## B6 Mg4 O12 Se1 (I-43m)
HSE results
computed smallest direct gap: 6.82 eV
computed energy gap including spin-orbit interaction: 6.75 eV

## C₇H₈Br₂Pd (Pnma)
HSE results
computed smallest direct gap: 3.16 eV
computed energy gap including spin-orbit interaction: 3.07 eV